r2SCAN gives CrScLa2S6 [P21/c, no. 14] a specific heat cv at 298 K of 0.402 J g⁻¹ K⁻¹.
r²SCAN+rVV10 predicts that Ba3Se2S [Immm, no. 71] has a specific heat cv at 298 K of 0.242 J g⁻¹ K⁻¹.
r²SCAN+U predicts that Ba2CoB2O6 [C2/m, no. 12] has a specific heat cv at 298 K of 0.426 J g⁻¹ K⁻¹.
r2SCAN predicts that CuY2KS4 [Cmcm, no. 63] has a specific heat cv at 298 K of 0.453 J g⁻¹ K⁻¹.
r²SCAN+U predicts that V10SrO15 [Cmce, no. 64] has a specific heat cv at 298 K of 0.583 J g⁻¹ K⁻¹.
r2SCAN predicts that dysprosium oxysulfide (Dy2O2S) [P-3m1, no. 164] has a specific heat cv at 298 K of 0.271 J g⁻¹ K⁻¹.
r2SCAN gives CsSbO2 [C2/c, no. 15] a specific heat cv at 298 K of 0.296 J g⁻¹ K⁻¹.
r2SCAN predicts that BeCN2 [I-42d] has a specific heat cv at 298 K of 1.10 J g⁻¹ K⁻¹.
r²SCAN+rVV10 gives PdY6Br10 [P-1, no. 2] a specific heat cv at 298 K of 0.285 J g⁻¹ K⁻¹.
r2SCAN gives VCsP2S7 [C2, no. 5] a specific heat cv at 298 K of 0.500 J g⁻¹ K⁻¹.
r2SCAN gives sulvanite Cu3VS4 [P-43m] a specific heat cv at 298 K of 0.475 J g⁻¹ K⁻¹.
r2SCAN gives Ga2Sr2S5 [Pbca, no. 61] a specific heat cv at 298 K of 0.432 J g⁻¹ K⁻¹.
r2SCAN predicts that LiNdGeO4 [Pbcn] has a specific heat cv at 298 K of 0.455 J g⁻¹ K⁻¹.
r2SCAN predicts that neodymium(III) phosphate (NdPO4) [P21/c, no. 14] has a specific heat cv at 298 K of 0.419 J g⁻¹ K⁻¹.
r²SCAN+rVV10 gives La3Cu3Bi4 [I-43d] a specific heat cv at 298 K of 0.169 J g⁻¹ K⁻¹.
r2SCAN gives Ga2Zn2O5 [R3m, no. 160] a specific heat cv at 298 K of 0.493 J g⁻¹ K⁻¹.
r2SCAN predicts that Ca2Mg5Si8O22F2 [C2/m] has a specific heat cv at 298 K of 0.777 J g⁻¹ K⁻¹.
r2SCAN predicts that BaGeTeO6 [P-31c, no. 163] has a specific heat cv at 298 K of 0.379 J g⁻¹ K⁻¹.
r2SCAN predicts that CuLaTeS [P21/c, no. 14] has a specific heat cv at 298 K of 0.263 J g⁻¹ K⁻¹.
r²SCAN+rVV10 gives AgYCaSe3 [P21/m, no. 11] a specific heat cv at 298 K of 0.304 J g⁻¹ K⁻¹.
r2SCAN predicts that LaNbO4 [P2/c] has a specific heat cv at 298 K of 0.394 J g⁻¹ K⁻¹.
r2SCAN predicts that CuCaBaO3 [C2/m, no. 12] has a specific heat cv at 298 K of 0.444 J g⁻¹ K⁻¹.
r2SCAN predicts that CuYO3 [Pnma, no. 62] has a specific heat cv at 298 K of 0.483 J g⁻¹ K⁻¹.
r2SCAN predicts that Be8Na5RbO11 [P-1, no. 2] has a specific heat cv at 298 K of 0.918 J g⁻¹ K⁻¹.
r2SCAN gives chalcopyrite BeSiP2 a specific heat cv at 298 K of 0.750 J g⁻¹ K⁻¹.
r²SCAN+U predicts that MnSrF5 [C2/c, no. 15] has a specific heat cv at 298 K of 0.630 J g⁻¹ K⁻¹.
r²SCAN+U gives clinopyroxene MnCaSi2O6 a specific heat cv at 298 K of 0.689 J g⁻¹ K⁻¹.
r2SCAN gives cubic trimagnesium diphosphide a specific heat cv at 298 K of 0.815 J g⁻¹ K⁻¹.
r2SCAN predicts that CuSrTeO6 [P312, no. 149] has a specific heat cv at 298 K of 0.451 J g⁻¹ K⁻¹.
r²SCAN+U predicts that CoZnCuF6 [C2/c, no. 15] has a specific heat cv at 298 K of 0.639 J g⁻¹ K⁻¹.
r²SCAN+rVV10 gives Cd3BeSe4 [P-43m] a specific heat cv at 298 K of 0.280 J g⁻¹ K⁻¹.
r²SCAN+U gives Fe3Ge2O8 [P21/c, no. 14] a specific heat cv at 298 K of 0.545 J g⁻¹ K⁻¹.